First-principles data

With DFT (r2SCAN), we obtain for Sr2Ga2SiO7 in P21, No. 4 (at T = 600 K) a lattice thermal conductivity along the a axis within a single 100 nm grain of 1.1 W/(m·K), an intragrain lattice thermal conductivity along b for a grain size of 100 nm of 1.4 W/(m·K) and a κL along c in a single 100 nm grain of 1.3 W/(m·K).
With r2SCAN+U, we obtain for YCr(BO3)2 in R-3, No. 148 (at T = 300 K) a lattice thermal conductivity along the a axis within a single 100 nm grain of 8.1 W/(m·K), an intragrain lattice thermal conductivity along b for a grain size of 100 nm of 8.1 W/(m·K) and a κL along c in a single 100 nm grain of 5.7 W/(m·K).
Calculations on Cs2GeSe4 in C2/m, No. 12 (at T = 300 K) with r2SCAN+rVV10 yield a lattice thermal conductivity along the a axis within a single 100 nm grain of 0.39 W/(m·K), an intragrain lattice thermal conductivity along b for a grain size of 100 nm of 0.50 W/(m·K) and a κL along c in a single 100 nm grain of 0.36 W/(m·K).
Calculations on GaAl2N3 in Cc, No. 9 (at T = 600 K) with DFT (r2SCAN) yield a lattice thermal conductivity along the a axis within a single 100 nm grain of 18 W/(m·K), an intragrain lattice thermal conductivity along b for a grain size of 100 nm of 15 W/(m·K) and a κL along c in a single 100 nm grain of 20 W/(m·K).
Calculations on K3FeO3 in C2/m, No. 12 (at T = 300 K) with r2SCAN+U yield a lattice thermal conductivity along the a axis within a single 100 nm grain of 1.5 W/(m·K), an intragrain lattice thermal conductivity along b for a grain size of 100 nm of 0.93 W/(m·K) and a κL along c in a single 100 nm grain of 1.1 W/(m·K).
With r2SCAN+rVV10, we obtain for ordered Hg0.5Zn0.5Se0.5S0.5 in R3m, No. 160 (at T = 300 K) a lattice thermal conductivity along the a axis within a single 100 nm grain of 1.7 W/(m·K), an intragrain lattice thermal conductivity along b for a grain size of 100 nm of 1.7 W/(m·K) and a κL along c in a single 100 nm grain of 0.63 W/(m·K).
With DFT (r2SCAN), we obtain for BiBO3 in P21/c, No. 14 (at T = 600 K) a lattice thermal conductivity along the a axis within a single 100 nm grain of 1.2 W/(m·K), an intragrain lattice thermal conductivity along b for a grain size of 100 nm of 1.3 W/(m·K) and a κL along c in a single 100 nm grain of 1.3 W/(m·K).
Calculations on Sr3GaP3 in Cmce, No. 64 (at T = 300 K) with r2SCAN+rVV10 yield a lattice thermal conductivity along the a axis within a single 100 nm grain of 1.4 W/(m·K), an intragrain lattice thermal conductivity along b for a grain size of 100 nm of 1.6 W/(m·K) and a κL along c in a single 100 nm grain of 1.6 W/(m·K).
Calculations on Y2Cu2O5 in Pnma, No. 62 (at T = 300 K) with DFT (r2SCAN) yield a lattice thermal conductivity along the a axis within a single 100 nm grain of 3.7 W/(m·K), an intragrain lattice thermal conductivity along b for a grain size of 100 nm of 3.9 W/(m·K) and a κL along c in a single 100 nm grain of 3.5 W/(m·K).
With DFT (r2SCAN), we obtain for La(CN2)Cl in P21/m, No. 11 (at T = 600 K) a lattice thermal conductivity along the a axis within a single 100 nm grain of 2.0 W/(m·K), an intragrain lattice thermal conductivity along b for a grain size of 100 nm of 1.8 W/(m·K) and a κL along c in a single 100 nm grain of 1.2 W/(m·K).
With r2SCAN+rVV10, we obtain for CuGeS3 in P21/m, No. 11 (at T = 300 K) (remark: metallic, and in good metals electrons carry most of the heat; the lattice part leaves out scattering by electrons, so may be too high) a lattice thermal conductivity along the a axis within a single 100 nm grain of 3.1 W/(m·K), an intragrain lattice thermal conductivity along b for a grain size of 100 nm of 9.6 W/(m·K) and a κL along c in a single 100 nm grain of 0.54 W/(m·K).
With DFT (r2SCAN), we obtain for Y2HfS5 in Pnma, No. 62 (at T = 600 K) a lattice thermal conductivity along the a axis within a single 100 nm grain of 1.2 W/(m·K), an intragrain lattice thermal conductivity along b for a grain size of 100 nm of 1.6 W/(m·K) and a κL along c in a single 100 nm grain of 1.5 W/(m·K).
With DFT (r2SCAN), we obtain for AgPS2 in R-3, No. 148 (at T = 300 K) a lattice thermal conductivity along the a axis within a single 100 nm grain of 0.69 W/(m·K), an intragrain lattice thermal conductivity along b for a grain size of 100 nm of 0.69 W/(m·K) and a κL along c in a single 100 nm grain of 0.40 W/(m·K).
Calculations on ordered BaTe0.5Se0.5 in R-3m, No. 166 (at T = 300 K) with r2SCAN+rVV10 yield a lattice thermal conductivity along the a axis within a single 100 nm grain of 4.0 W/(m·K), an intragrain lattice thermal conductivity along b for a grain size of 100 nm of 4.0 W/(m·K) and a κL along c in a single 100 nm grain of 4.3 W/(m·K).
Calculations on RhSbP in P21/c, No. 14 (at T = 600 K) with DFT (r2SCAN) yield a lattice thermal conductivity along the a axis within a single 100 nm grain of 6.1 W/(m·K), an intragrain lattice thermal conductivity along b for a grain size of 100 nm of 7.0 W/(m·K) and a κL along c in a single 100 nm grain of 6.3 W/(m·K).
Calculations on Sr4Mn3O8Cl2 in I4/mmm, No. 139 (at T = 600 K) with r2SCAN+U+rVV10 yield a lattice thermal conductivity along the a axis within a single 100 nm grain of 3.4 W/(m·K), an intragrain lattice thermal conductivity along b for a grain size of 100 nm of 3.4 W/(m·K) and a κL along c in a single 100 nm grain of 0.97 W/(m·K).